With PET-OMAD, anharmonic (SCPH), static frequency at 300 K (on a structure that the potential relaxed and DFT didn't), we obtain for ordered InSe0.5S0.5 (R-3m, no. 166) (temperature: 300) a static ω(Γ) of the lowest optical branch at T = 300 K (SCPH, MLIP) of 51 cm⁻¹.
With PET-OMAD, anharmonic (SCPH), static frequency at 300 K (on a structure that the potential relaxed and DFT didn't), we obtain for RbAsTe2 (R-3m, no. 166) (temperature: 300) a static ω(Γ) of the lowest optical branch at T = 300 K (SCPH, MLIP) of 54 cm⁻¹.